| formula | space group | functional | Eg (r2SCAN, no SOC) [eV] |
|---|---|---|---|
| MgSnTeO6 | P321 | r2SCAN | 2.94 |
| triclinic C16H14Br2S2 | #1 | r2SCAN | 3.22 |